{"formula": "Sc₄Ru₃Ga", "sg": "No. 166", "xc": "r²SCAN", "bulk modulus [GPa]": 135}
{"formula": "WC-type zirconium monosulfide", "case": "-1% biaxial strain in the (10-10) plane", "xc": "PET-OMAD-S (machine-learned potential)", "E_strain [meV per atom]": 3.292, "mean in-plane stress σ∥ (positive = tensile) [GPa]": -3.032}
{"formula": "Sc₄GaC₂S", "sg": "No. 187", "xc": "r²SCAN", "EFG tensor eigenvalue Vzz for Ga [×10²¹ V/m²]": -20.3, "ηQ(Ga)": 0.00, "abs(CQ) for Ga [MHz]": 83.8, "highest-frequency Ga NQR line [MHz]": 41.9, "EFG tensor eigenvalue Vzz for C [×10²¹ V/m²]": 0.41, "ηQ(C)": 0.00}
{"formula": "Sr3ScTi2O9", "sg": "P-3m1", "xc": "r²SCAN", "worst-axis resistivity scaling figure of merit ρ0 × λ [×10⁻¹⁶ Ω m²]": 45.9, "current spin polarization [%]": -98}
{"formula": "LaYCo₂Si₄", "sg": "No. 6", "xc": "r²SCAN", "EFG tensor eigenvalue Vzz for La [×10²¹ V/m²]": -2.63, "ηQ(La)": 0.93, "abs(CQ) for La [MHz]": 13.1, "highest-frequency La NQR line [MHz]": 2.55, "EFG tensor eigenvalue Vzz for Y [×10²¹ V/m²]": 2.15, "ηQ(Y)": 0.32}
{"formula": "VPd₁₄Al", "sg": "No. 123", "xc": "r²SCAN", "mean atomic volume [Å^3/atom]": 14.7}
{"formula": "cubic Yb(110)/cubic La₂Hf₂O₇(110) interface", "xc": "r2SCAN+rVV10", "remark": "this method failed a lab check: work of separation", "work of separation [J/m²]": 1.14}
{"formula": "La₃Pd₄Ge₄", "sg": "No. 71", "xc": "r²SCAN", "La 5d PDOS per atom integrated over occupied states": 2.0, "normalized first moment of the occupied La 5d projected density of states about EF [eV]": -2.36, "La 4f PDOS per atom integrated over occupied states": 0.2, "normalized first moment of the occupied La 4f projected density of states about EF [eV]": -1.79, "Pd 4d PDOS per atom integrated over occupied states": 9.2, "normalized first moment of the occupied Pd 4d projected density of states about EF [eV]": -3.44}
{"formula": "Tl₃TbEr₂Se₆", "sg": "No. 12", "xc": "r2SCAN+rVV10", "n-type DOS effective mass [m0]": 2.5, "conduction band effective density of states Nc at room temperature [per cm³]": 1e+20, "energy of the next conduction band above the lowest one [eV]": 0.01, "hole effective mass mp* [m0]": 0.28, "valence-band density-of-states effective mass [m0]": 0.31, "hole effective density of states (Nv) at room temperature [per cm³]": 4.3e+18}
{"formula": "Y₆MoO₁₂", "sg": "No. 148", "case": "+3% uniaxial strain along [11-20]", "xc": "r²SCAN", "εs": 33.9}
{"formula": "Ba2AgSbO6", "sg": "I4/m", "xc": "SevenNet-0+D3(BJ) (machine-learned potential)", "modulus of rigidity (Hill average) [GPa]": 34.72, "E_Hill [GPa]": 93.11, "single-crystal elastic constant C11 [GPa]": 168.7, "single-crystal elastic constant C12 [GPa]": 72.47, "single-crystal elastic constant C13 [GPa]": 71.60, "single-crystal elastic constant C33 [GPa]": 120.7}
{"formula": "Sr(VO)₂(AsO₄)₂", "sg": "No. 19", "xc": "r2SCAN+U", "mean atomic volume [Å^3/atom]": 13.1}